{"compound": "Ba2CeAcSe4", "space_group": "P2/m, No. 10", "method": "r2SCAN+rVV10", "intraband plasma frequency [eV]": 2.96, "r.m.s. Fermi speed [×10⁵ m/s]": 4.29, "product of resistivity and mean free path [×10⁻¹⁶ Ω m²]": 26.2, "smallest principal plasma frequency [eV]": 2.80, "maximum Drude plasma frequency [eV]": 3.11, "ρλ along the most favorable axis [×10⁻¹⁶ Ω m²]": 24.6}
{"compound": "Ba2AlSbO6", "space_group": "Fm-3m", "method": "r2SCAN with spin–orbit coupling", "energy separation between the VBM and the split-off band [eV]": 0.018, "VB spin splitting [meV]": 0.00, "VB spin-splitting coefficient α [eV Å]": 0.00, "spin splitting of the conduction band [meV]": 0.00, "conduction-band spin-splitting coefficient α [eV Å]": 0.00}
{"compound": "Ga3AlP2SbAs", "space_group": "P1", "system": "at 2 GPa", "method": "HSE06", "volume [A^3/atom]": 22.4}
{"compound": "Ca2AcPaSb4", "space_group": "P2/m, No. 10", "method": "r2SCAN+rVV10 shifted to the HSE06 gap", "computed onset–gap separation (E_onset − E_gap) [eV]": 0.13, "photon energy at which the direct absorption coefficient reaches 10 μm⁻¹ [eV]": 1.16, "α_direct at λ = 589 nm [per μm]": 38, "photovoltaic efficiency limit of a 0.5 μm film from direct optical transitions [%]": 11.8}